DFT results

1. rhombohedral Ag2In (No. 166): DFT (PBEsol) theoretical band gap 0.00 eV